{"formula": "PdF3", "sg": "Pnma", "xc": "DFT (r2SCAN)", "mean Pd Bader volume [Å³]": 12.1, "mean F Bader volume [Å³]": 13.6}
{"formula": "monoclinic CoSrAs2O7", "sg": "P21/c", "xc": "r2SCAN+U", "vibrational Helmholtz energy A_vib at 50 K [meV atom⁻¹]": 71, "vibrational Helmholtz energy A_vib at 100 K [meV atom⁻¹]": 69, "vibrational Helmholtz energy A_vib at 200 K [meV atom⁻¹]": 59, "vibrational Helmholtz energy A_vib at 298 K [meV atom⁻¹]": 41, "vibrational Helmholtz energy A_vib at 600 K [meV atom⁻¹]": -49, "vibrational Helmholtz energy A_vib at 1000 K [meV atom⁻¹]": -222}
{"formula": "monoclinic Ga6In2Zn", "sg": "P2/m", "xc": "DFT (r2SCAN)", "reflectance at 450 nm [%]": 86, "reflectance at 550 nm [%]": 85, "reflectance at 633 nm [%]": 85, "reflectance at 650 nm [%]": 85}
{"formula": "P-3m1 MgI2(01-11) on P-3m1 MgAl2C2(10-11)", "xc": "r2SCAN+rVV10", "work of separation [J m-2]": 0.457, "shortest film–substrate distance [Å]": 2.16, "interface dipole potential step ΔV [eV]": 0.0460}